First-principles data

Compound  Symmetry  Theory  Result
BaOsO₃  Pm3̄m, No. 221  HSE06  cell volume 63.64 Å³; number of formula units Z 1
La₄Y₃MgTe₈  R3̄m, No. 166  r2SCAN+rVV10  cell volume (hexagonal axes, Z = 3) 1486 Å³
Ta₂Si₃C₄Ge  I4̄m2, No. 119  HSE06  cell volume (20 atoms) 271.9 Å³; volume per atom 13.59 Å³
V₄MoAl  P4/mmm, No. 123  PET-OMat-S (machine-learned potential)  cell volume (6 atoms) 84.83 Å³
Ga₄ScAlN₆  Cm, No. 8  r2SCAN+D3(BJ)-ATM  cell volume 278.7 Å³; number of atoms in the cell 24
LiH2PO4·H2O  C2  r2SCAN+D4  cell volume 218.5 Å³; number of formula units Z 2
Sr₂LaO₃  C2/m, No. 12  MACE-MPA-0 (machine-learned potential)  cell volume (Z = 2) 217.3 Å³
GaB₁₂C₂  R3̄m, No. 166  PET-OMAD-S (machine-learned potential)  cell volume (hexagonal axes) 350.6 Å³; number of formula units Z 3; volume per atom 7.792 Å³
NbPtS4  P2/m  HSE06+D3(BJ)  cell volume 110.4 Å³; number of atoms in the cell 6; volume per atom 18.41 Å³
V₂Mn₂C₃  R3̄m, No. 166  r²SCAN  cell volume (hexagonal axes, 21 atoms) 197.4 Å³; volume per atom 9.400 Å³
RuNbO4  F222  MACE-MPA-0 (machine-learned potential)  cell volume (24 atoms) 301.6 Å³; volume per atom 12.57 Å³
Li2NbSbO6  C2  r²SCAN  cell volume 235.2 Å³; number of formula units Z 2